Simulation summary

| Crystal | Symmetry | Method | Remark | Pugh ratio (K/G) | Longitudinal sound velocity [km s⁻¹] | Transverse wave speed cT [km s⁻¹] | Average sound velocity [km s⁻¹] | Debye temperature θD [K] | κL,min [W m⁻¹ K⁻¹] |
|---|---|---|---|---|---|---|---|---|---|
| NiRhIr6 | P4/mmm, No. 123 | r2SCAN | metallic, and in good metals electrons carry most of the heat | 1.75 | 5.48 | 3.12 | 3.47 | 431 | 1.1 |